Formula; Symmetry; Method; Result
Ag2HgSiTe2Se2; C2; r2SCAN+rVV10; "average Bader volume of Ag 23.4 Å^3; average Bader volume of Hg 28.1 Å^3; average Bader volume of Si 12.5 Å^3; average Bader volume of Te 36.1 Å^3; average Bader volume of Se 30.7 Å^3"
Ca3Au2Ge4; C2/m; r2SCAN; "average Bader volume of Ca 14.5 Å^3; average Bader volume of Au 29.9 Å^3; average Bader volume of Ge 25.6 Å^3"
C6H5N3; P2_1/m; r2SCAN+rVV10; "average Bader volume of C 10.7 Å^3; average Bader volume of H 4.6 Å^3; average Bader volume of N 16.0 Å^3"
Ba8As3PCl4; R-3m; r2SCAN+rVV10; "average Bader volume of Ba 30.1 Å^3; average Bader volume of As 46.2 Å^3; average Bader volume of P 43.9 Å^3; average Bader volume of Cl 36.7 Å^3"
Sc3Cu3Ga8; Immm; r2SCAN; "average Bader volume of Sc 11.9 Å^3; average Bader volume of Cu 14.2 Å^3; average Bader volume of Ga 18.1 Å^3"
SrPtZn2; Cmcm; r2SCAN; "average Bader volume of Sr 20.1 Å^3; average Bader volume of Pt 26.9 Å^3; average Bader volume of Zn 19.6 Å^3"
Ta2V3Mo; R-3m; r2SCAN; "average Bader volume of Ta 17.5 Å^3; average Bader volume of V 12.6 Å^3; average Bader volume of Mo 19.9 Å^3"
KGaP2S7; C2; r2SCAN; "average Bader volume of K 23.4 Å^3; average Bader volume of Ga 10.6 Å^3; average Bader volume of P 10.3 Å^3; average Bader volume of S 30.0 Å^3"